Calculated properties

DFT (PBEsol) predicts that TaNbMoPd in No. 216 has a unit cell volume (Z = 4) of 260.6 Å³.
r2SCAN+rVV10 gives CaHg2F6 in No. 71 a unit cell volume (18 atoms) of 248.6 Å³.
MACE-MPA-0 (machine-learned potential) gives CdPtSi in No. 62 (remark: doubtful: it relaxed to a cell whose proportions differ from the given one's by over 8%) a volume of the unit cell of 205.9 Å³, a number of formula units Z of 4 and a volume per atom of 17.15 Å³.
PET-OMat-S (machine-learned potential) gives SnSi2Ge3N8 in Pm a unit cell volume of 177.3 Å³, a number of formula units Z of 1 and a volume per atom of 12.67 Å³.